First-principles data

Crystal	Symmetry	Method	Result
NaInO2	R-3m	MACE-MPA-0 (machine-learned potential)	unit cell volume (hexagonal axes, Z = 3) 155.3 Å³
Zr2SnS2Se4	P3m1	r2SCAN+D3(BJ)	volume of the conventional unit cell 222.4 Å³; number of atoms in the cell 9
trigonal lanthanum tin germanide (LaSn<sub>2</sub>Ge<sub>2</sub>)	P-3m1, #164	PBEsol	unit cell volume 129.5 Å³; number of formula units Z 1
WP	P-6m2	PET-OMAD-S (machine-learned potential)	volume of the unit cell (Z = 1) 28.48 Å³; volume per atom 14.24 Å³
orthorhombic ordered In<sub>0.5</sub>Ga<sub>0.5</sub>Sb<sub>0.25</sub>P<sub>0.75</sub>	Cmm2, #35	PBE+D3	unit-cell volume (16 atoms) 404.6 Å³; volume per atom 25.29 Å³
Sc3Nb3Rh4In6	Amm2	PBEsol	unit-cell volume 589.6 Å³; number of atoms in the cell 32
triclinic ZnInAlSeTe<sub>3</sub>	P1, #1	MACE-MPA-0 (machine-learned potential)	unit-cell volume (7 atoms) 221.6 Å³
tetragonal erbium manganese germanide (ErMn<sub>2</sub>Ge<sub>2</sub>)	I4/mmm, #139	r2SCAN+rVV10	unit cell volume 175.5 Å³; number of formula units Z 2; volume per atom 17.55 Å³
AgWO3(OH)·H2O	P21	r2SCAN+rVV10	unit cell volume (Z = 2) 205.6 Å³
C5H22B11NSn	P-1	r2SCAN+rVV10	volume of the conventional unit cell (Z = 2) 703.2 Å³
anti-rutile Ti<sub>2</sub>N	-	HISS	cell volume (6 atoms) 71.69 Å³
tetragonal chromium nickel phosphide (Cr<sub>2</sub>NiP)	I-4, #82	PBE	unit cell volume (Z = 8) 361.6 Å³; volume per atom 11.30 Å³
monoclinic zirconium tantalum tungsten carbide (ZrTa<sub>2</sub>WC<sub>4</sub>)	C2/m, #12	r2SCAN	volume of the unit cell (16 atoms) 181.0 Å³
monoclinic barium lanthanum tantalum oxide (Ba<sub>2</sub>LaTaO<sub>6</sub>)	C2/m, #12	HSE06	cell volume 321.5 Å³; number of atoms in the cell 20; volume per atom 16.08 Å³
TiNb5Ta2C6	Amm2	PET-OMAD-S (machine-learned potential)	volume of the conventional unit cell 340.4 Å³; number of formula units Z 2
tetragonal Pb<sub>2</sub>SSe	P4/nmm, #129	LDA	unit cell volume 214.3 Å³; number of formula units Z 2